Calculated properties

CuPtF6 (R-3), under uniaxial strain of +1% in the [0001] direction by SevenNet-0 (machine-learned potential) -> energy difference ΔE with respect to the unstrained lattice 0.145 meV atom⁻¹, uniaxial stress (tension positive) 0.360 GPa
ordered Hg0.25Zn0.75S0.5Se0.5 (Pm), under uniaxial strain of +1% in the [100] direction by MACE-MPA-0 (machine-learned potential) -> energy difference ΔE with respect to the unstrained lattice 0.682 meV atom⁻¹, uniaxial stress (tension positive) 0.928 GPa
Sc2MnCuSi4 (Amm2), +2.4% biaxial strain in the (001) plane by CHGNet 0.3.0 (machine-learned potential) -> energy difference ΔE with respect to the unstrained lattice 10.13 meV atom⁻¹, average in-plane normal stress (+ tensile, − compressive) 4.511 GPa
B1 YN, +2.25% [001]/[110] shear strain by WC -> energy difference ΔE with respect to the unstrained lattice 2.920 meV atom⁻¹, shear stress component 2.889 GPa
MgGeN2 (P3m1), under uniaxial strain of -3% in the [0001] direction by PBEsol -> energy difference ΔE with respect to the unstrained lattice 8.641 meV atom⁻¹, uniaxial stress (tension positive) -7.395 GPa
Si-III, (001)-plane biaxial strain: -3% by r2SCAN -> energy difference ΔE with respect to the unstrained lattice 23.59 meV atom⁻¹, average in-plane normal stress (+ tensile, − compressive) -6.974 GPa
chalcopyrite ZnGeP2, (001)-plane biaxial strain: -1% by AM05 -> energy difference ΔE with respect to the unstrained lattice 1.779 meV atom⁻¹, average in-plane normal stress (+ tensile, − compressive) -1.376 GPa
Pb3GeO8 (P2), (001)-plane biaxial strain: -4.5% by PET-OMat-S (machine-learned potential) -> energy difference ΔE with respect to the unstrained lattice 35.33 meV atom⁻¹, average in-plane normal stress (+ tensile, − compressive) -10.28 GPa
TiNb5NiPt (Pmm2), (100)-plane biaxial strain: +0.75% by MACE-MPA-0 (machine-learned potential) -> energy difference ΔE with respect to the unstrained lattice 2.094 meV atom⁻¹, average in-plane normal stress (+ tensile, − compressive) 2.626 GPa
BaIn2 (Imma), (001)-plane biaxial strain: +1.5% by MACE-MPA-0 (machine-learned potential) -> energy difference ΔE with respect to the unstrained lattice 1.942 meV atom⁻¹, average in-plane normal stress (+ tensile, − compressive) 0.627 GPa
BiN2F5 (Immm), +3% biaxial strain in the (100) plane, other dimensions held by r2SCAN+D3(BJ) -> energy difference ΔE with respect to the unstrained lattice -0.686 meV atom⁻¹, average in-plane normal stress (+ tensile, − compressive) 0.521 GPa
ordered Hg0.25Zn0.75S0.25Te0.75 (R3m), +1.5% biaxial (0001) strain at constant perpendicular cell length by Stillinger-Weber (force field) -> energy difference ΔE with respect to the unstrained lattice 5.086 meV atom⁻¹, average in-plane normal stress (+ tensile, − compressive) 1.887 GPa